Computed values

TlMn2OsO8 (Cmmm) was studied in r2SCAN+U, where its formation energy equals -1.39 eV/atom.